HSE06 predicts that Ir2Rh2Cu (space group Cm) (pressure: 20 GPa) (remark: without LO-TO splitting) has an ω_max(Γ) of 264 cm-1.
BEEF-vdW predicts that Ti5Mo3 (space group P4/mmm) (remark: doubtful: it includes the strain energy of another functional's geometry) has a ΔE_f of 0.0 eV per atom.
WC gives Ti2RhAl8 (space group P4/mmm) an electronic density of states near the Fermi level (within about 0.4 eV) of 0.461 states/eV per atom.
r2SCAN + spin-orbit coupling gives Ni6CuZn2 (space group C2/m) a magnetic anisotropy constant K of 0.29 MJ/m³, a MAE of 0.044 meV per magnetic atom, a magnetocrystalline anisotropy field μ₀H_A of 3.3 T, a dimensionless magnetic hardness (κ) of 2.75, a theoretical maximum energy product of 9 kJ/m³ and a spin magnetization μ₀M of 0.22 T.
SCAN+rVV10 predicts that Ta2W3Nb2 (space group R-3m) has a volume per atom of 17 Å^3/atom.
r2SCAN+U+rVV10 gives Ca2NiO3Br (space group P4/nmm) a density of states at the Fermi energy of 0.15 per eV per atom.
HLE17 predicts that Ga5As3Se3 (space group Pmm2) (on the lattice of Ga5P3Se3) has a calculated E_g (direct) of 0.960 eV. In experiments on unstrained Ga2.5As1.5Se1.5 (alloy, sphalerite, F-43m), the band gap is 1.6 eV (conductivity and Hall vs temperature).
r2SCAN+rVV10 gives Pm-3m BaMoO3(111) on P63/mmc V2GaC(0001) a work of separation of 3.03 J/m2, a minimum atom–atom distance between film and substrate of 2.57 Å and a contact potential V_c of -0.98 eV.
r2SCAN+rVV10 gives ordered Ba0.5Ca0.5Te (space group C2/m) a splitting of the top two valence bands of 0.00 eV.
HSE06 gives Ta2Rh2InSb (space group I-42d) a calculated min. direct gap of 1.33 eV, a calculated E_g (with SOC) of 1.21 eV and a calculated spin-orbit-corrected direct band-gap energy of 1.21 eV.
HSE06 predicts that MoTiSe4 (space group P-6m2) (remark: doubtful: the gap is so narrow that the bands may be crossed or inverted) has a calculated energy band gap of 0.1 eV.
r2SCAN gives the (0001) face of HoCuSi (space group P63/mmc) (Ho termination above CuSi) an electron work function of 3.4 eV.
r2SCAN predicts that NaHgRhF6 (space group P-31c) has a fluorine electric field gradient (V_zz) of 15.4 ×10²¹ V/m² and an EFG asymmetry (F) of 0.39.
PBEsol predicts that ZrVCoSi2 (space group I-4m2) has a net spin moment of 0.4 Bohr magnetons per atom.
HSE06+D3 gives KAlTe2 (space group I-42d) a volume per atom of 33 Å^3/atom.
HSE06 + spin-orbit coupling gives Al0.0625Ga0.9375P/GaP0.75Sb0.25 on Al0.0625Ga0.9375P(001) a conduction band lineup (second layer measured from the first layer) of -0.161 eV, a valence band lineup (first layer measured from the second layer) of -0.810 eV, a calculated band gap of the first layer of 2.23 eV and a calculated band gap of the second layer of 1.26 eV.
r2SCAN+rVV10 gives La2AgScTe5 (space group Cmc21) a silver electric field gradient (V_zz) of 6.48 ×10²¹ V/m², an EFG asymmetry (Ag) of 0.08, a scandium electric field gradient (V_zz) of -1.75 ×10²¹ V/m², an EFG asymmetry (Sc) of 0.34, a magnitude of e²qQ/h at the Sc site of 9.33 MHz and a highest nuclear quadrupole resonance frequency of scandium of 1.98 MHz.
r2SCAN+rVV10 shifted to the HSE06 gap predicts that Cs3Ge2Cl7 (space group I4/mmm) has a real part of the refractive index at 589 nm with the electric field perpendicular to c of 2.39 and an index of refraction for c-polarized light (589 nm) of 2.10.
HSE06 gives S on Zn's site in cubic ZnIn2S4 (space group Fd-3m) a transition level ε(+3/+4) measured from the VBM of 0.01 eV, a transition level ε(+3/+4) measured down from the CBM of 2.35 eV, a transition level ε(+2/+3) measured from the VBM of 0.24 eV, a transition level ε(+2/+3) measured down from the CBM of 2.12 eV, a transition level ε(+1/+2) measured from the VBM of 0.57 eV and a transition level ε(+1/+2) measured down from the CBM of 1.79 eV.
r2SCAN+rVV10 with HSE06 band edges gives a vacant thallium site in Tl3Cu3Ta2S8 (space group C2) (on the 2a site, fractional coordinates 0, 0, 0) a transition level ε(-1/0) measured from the VBM of 0.07 eV and a transition level ε(-1/0) measured down from the CBM of 2.55 eV.
GFN1-xTB (tight binding) gives Si4Ge3Sn (space group Amm2) (at 4 GPa) a volume per atom of 23 Å^3/atom.
r2SCAN gives the (112) face of CaCu2Sn2 (space group P4/nmm) an E_surf of 0.8 J/m2.
r2SCAN+rVV10 with HSE06 band edges predicts that a praseodymium-for-thulium substitution in CsTmZnTe3 (space group Cmcm) (under the most favorable growth conditions for the defect) has a formation energy with the Fermi level at midgap of 0.02 eV.
r2SCAN gives Mg3Pd12Sn (space group P4/mmm) a CIE 1976 lightness of 82, a CIELAB a* (+ red, − green) of 0.00, a CIELAB b* of -2 and a metric chroma C*_ab of 2.